Compound & Symmetry & Method & Unit cell volume (18 atoms) [Å³] & Volume per atom [Å³] \\
\hline
TiPt$_2$S$_3$Se$_3$ & Cm & r2SCAN+D3(BJ)-ATM & 375.1 & 20.84 \\